When VUPa (P63/mmc, #194) is calculated with PBE, the magnetic moment per formula unit is 0.00 μB.
We ran r²SCAN on Ni4ThCa (F-43m, #216) and found that its magnetic moment per formula unit is 0.00 μB.
When Pt3TiS4O16 (P1, #1) is calculated with r²SCAN, the net magnetic moment is 0.00 μB/formula unit.
We ran PBEsol on CdNiPd2 (Pmm2, #25) and found that its net moment per formula unit is 0.39 μB.
We ran HSEsol on Al6Ba2Se11 (P1, #1) and found that its magnetic moment is 0.00 μB per formula unit.
We ran r²SCAN on Hg4K (Cmcm, #63) and found that its net magnetic moment per formula unit is 0.00 μB.
We ran r²SCAN+rVV10 on Cd2PO5H (P21/m, #11) and found that its net moment is 0.00 μB/formula unit.
When strontium lanthanum gallate (SrLaGaO4) (I4mm, #107) is calculated with r²SCAN, the total magnetic moment is 0.00 μB/formula unit.